Simulation summary

r2SCAN gives tetragonal NiMn3K4P4 [P-42m] (remark: the magnetic order is undecided) a net magnetic moment μ of 0.25 μB per atom.
When ZnS (sphalerite, F-43m) is measured, the band gap is 3.8 eV (p-type). HSE06@PBE gives zinc blende ZnS [F-43m] (-1.5% strain applied along the [111] axis) a computed min. direct gap of 3.375 eV.